revTPSS gives tetragonal tungsten silicide a cell volume V of 79.68 Å³, a number of atoms in the cell of 6 and a volume per atom of 13.28 Å³. DFT (r2SCAN) gives B2AsP (space group Pmc21) a cell volume V (Z = 2) of 101.0 Å³. DFT (PBEsol) predicts that Mn2Co3Si (space group P-3m1) has a cell volume V of 65.18 Å³ and a number of formula units Z of 1. Stillinger-Weber (force field) gives Cd6SSe5 (space group Cm, #8) a cell volume V of 652.6 Å³, a number of formula units Z of 2 and a volume per atom of 27.19 Å³. DFT (r2SCAN) predicts that Ni6Si2As (space group P-62m, #189) has a cell volume V of 100.3 Å³, a number of atoms in the cell of 9 and a volume per atom of 11.14 Å³. DFT (PBEsol) gives TiSe2 (titanium(IV) selenide) (space group P4_2/nmc, #137) a cell volume V (6 atoms) of 123.5 Å³. DFT (PBEsol) gives M'-LuTaO4 (space group P2/c) a cell volume V (12 atoms) of 141.6 Å³. r2SCAN+rVV10 predicts that Fe4GaZn (space group P-1) has a cell volume V of 72.31 Å³, a number of formula units Z of 1 and a volume per atom of 12.05 Å³. DFT (r2SCAN) gives AgPd7O12 (space group P2/m, #10) a cell volume V of 227.8 Å³ and a number of atoms in the cell of 20. r2SCAN+rVV10 gives RbKCuP (space group Pbcm, #57) a cell volume V of 430.9 Å³ and a number of formula units Z of 4. DFT (PBEsol) predicts that Mo2RuN3 (space group Cmc21) has a cell volume V of 233.8 Å³, a number of formula units Z of 4 and a volume per atom of 9.741 Å³. DFT (r2SCAN) predicts that SbBO3 (space group P2_1/c, #14) has a cell volume V of 287.6 Å³ and a number of formula units Z of 4. PET-OMat-S (machine-learned potential) gives Li6NI3 (space group I4/m) a cell volume V (20 atoms) of 434.0 Å³. rVV10 predicts that C2H8MgN2O4S2 (space group P21/c) has a cell volume V of 463.0 Å³ and a number of formula units Z of 2. PET-MAD-S 1.6 (machine-learned potential) predicts that InAlNSb (space group P3m1) has a cell volume V (Z = 1) of 86.27 Å³. DFT-LDA gives Sr2LaNbO6 (space group P4/mmm, #123) a cell volume V of 154.2 Å³ and a number of atoms in the cell of 10.